HfCoAs (hafnium cobalt arsenide) [Pnma] was studied in HSE06+SOC, where its undoped conductivity over relaxation time (c, 300 K) equals 8.5 ×10¹⁸ per Ω m s, its undoped conductivity over relaxation time (c, 600 K) equals 15 ×10¹⁸ per Ω m s and its undoped conductivity over relaxation time (c, 900 K) equals 23 ×10¹⁸ per Ω m s. Within r²SCAN+SOC, Ag2HgGeSe2S2 [Fmm2] (remark: The undoped crystal's own electrons and holes change the coefficient by 10 μV/K or more up to 10¹⁸ per cm³ at 300 K, up to 10¹⁹ at 600 K and up to 10²⁰ at 900 K, and the second set's often at heavier doping and lower temperature too. Those values, of which some even have their sign reversed, hang on the gap, and on giving electrons and holes the same relaxation time. r2SCAN usually makes a gap too narrow. HSE06 gives these bands a gap of 0.82 eV) is found to have a undoped conductivity over relaxation time (300 K) of 0.023 ×10¹⁸ per Ω m s, a undoped conductivity over relaxation time (600 K) of 0.53 ×10¹⁸ per Ω m s and a undoped conductivity over relaxation time (900 K) of 1.7 ×10¹⁸ per Ω m s.